When PdGa2S4 (space group C2/m) is calculated with rVV10, the density of electronic states g(E) within roughly 0.2 eV on either side of the Fermi level is 0.460 states/eV per atom, the VRH shear modulus G is 11.82 GPa, the isotropic Young's modulus in the Voigt–Reuss–Hill (VRH) scheme is 32.56 GPa and the isotropic Poisson ratio (VRH) is 0.377.

When TbNi(SO4)(OH)3 (space group P212121) is calculated with r2SCAN+U (remark: 4f levels left out), the energy above the ground-state hull is 8 meV atom⁻¹, the mass density is 4.51 g/cm^3 and the total moment (4f moments not included) is 2 μB per formula unit.

When V5W2Al (space group I4/mmm) is calculated with r2SCAN meta-GGA, the real part of the relative permittivity at 633 nm is -2.3 and the imaginary part of the relative permittivity at 633 nm is 22.

We ran HSE06 hybrid DFT on Rh5GaP (space group P4/mmm) and found that its calculated band-gap energy is 0.00 eV.